Calculated properties

crystal; space group; theory; remark; result
WZrHf2N4; P3m1; r2SCAN+SOC; -; cell volume V (8 atoms) 90.30 Å³
BNH2; Pmc21; r2SCAN+rVV10; -; cell volume (Z = 2) 70.24 Å³
Ta2LaCeTe2; P4mm; PBE; -; "volume of the conventional unit cell 177.1 Å³; number of atoms in the cell 6"
Pt2NbSnSe8; P2/m; rVV10; -; "unit cell volume 288.6 Å³; number of formula units Z 1"
Ca3N2; R-3c; N12; -; "cell volume (hexagonal axes) 529.6 Å³; number of formula units Z 6; volume per atom 17.65 Å³"
gallium(III) iodate; P63; HSE06; -; unit cell volume (Z = 2) 390.5 Å³
Sn2Pb2ZnTe5; Imm2; r2SCAN; -; "unit cell volume (Z = 2) 640.2 Å³; volume per atom 32.01 Å³"
ditungsten nitride; R-3m; LDA; -; "volume of the unit cell (hexagonal axes) 105.6 Å³; number of formula units Z 3"
Cd3SSe2; P3m1; PBE; -; "unit cell volume (6 atoms) 171.2 Å³; volume per atom 28.54 Å³"
Cu3Sr2O5; Immm; r2SCAN; -; unit cell volume (Z = 2) 248.6 Å³
AlPGeS; P3m1; HSE06+D3; -; volume of the unit cell (Z = 1) 88.98 Å³
Hf2BiLiO6; P4/mmm; PET-OMAD-S (machine-learned potential); -; cell volume V (10 atoms) 133.5 Å³
L11 CuNi; R-3m; PET-OMat-S (machine-learned potential); -; "unit cell volume (hexagonal axes, Z = 3) 66.99 Å³; volume per atom 11.16 Å³"
Mn2Cd3O5; C2/m; r2SCAN+U; -; "cell volume V 245.6 Å³; number of formula units Z 2; volume per atom 12.28 Å³"
Zr2Y17N21; Pmmm; r2SCAN; -; unit cell volume (80 atoms) 1171 Å³
Pt2VTeSe5; Cm; optPBE-vdW; doubtful: it relaxed to a cell whose proportions differ from the given one's by over 8%; unit cell volume (18 atoms) 420.0 Å³